DFT results

We ran r²SCAN on Zn$_7$Sb$_2$O$_{12}$ (space group C2/c, #15) and found that its Zn–O nearest-neighbor distance is 1.92 Å and its Sb–O nearest-neighbor distance is 1.96 Å.

We ran r²SCAN on the (10$\bar{1}$) surface plane of FeMo$_2$S$_4$ (space group C2/c, #15) (terminated by 2 S, with S beneath, from the bulk band edges) and found that its surface ionisation energy is 4.81 eV.

We ran HSE06 on SrGeV$_2$O$_8$ (space group C2/m, #12) and found that its calculated E$_g$ (direct) is 4.98 eV and its calculated band gap with SOC is 4.61 eV.

When La$_2$CuTi$_3$O$_{10}$ (space group I$\bar{4}$m2, #119) is calculated with r²SCAN, the volume dependence of the magnetic moment, ∂ln m/∂ln V is 1.22 and the B is 134 GPa.

We ran PET-OMat-S (machine-learned potential) on Nb$_2$RhSi$_2$ (space group P4/mbm, #127) and found that its elastic modulus C$_{44}$ is 143.3 GPa, its Hill-averaged Poisson ratio is 0.264, its v$_L$ (polycrystal) is 6.635 km/s, its aggregate shear-wave velocity V$_S$ is 3.756 km/s and its Debye temperature Θ$_D$ from the average sound velocity is 502.1 K.

When 1L SnSe supported on W(111) is calculated with r²SCAN+rVV10 with HSE06 band edges (remark: the sheet didn't stay whole; this method failed a lab check: a barrier's change between two contacts, against spectra), the φ$_{Bn}$ is 0.685 eV and the φ$_{Bp}$ is 0.86 eV.

When C$_4$H$_9$PO$_4$Se (space group Pc, #7) is calculated with GW (G0W0 from HSE06), the calculated electronic band gap is 6.91 eV.

When LaRh$_2$Al$_2$ (space group I4/mmm, #139) is calculated with r²SCAN, the electric field gradient V$_{zz}$ at La is 5.67 ×10²¹ V/m², the η of the EFG at La is 0.00, the La NQCC (absolute value) is 28.2 MHz, the max. NQR freq. (La) is 6.05 MHz, the electric field gradient V$_{zz}$ at Rh is -6.50 ×10²¹ V/m² and the η of the EFG at Rh is 0.00.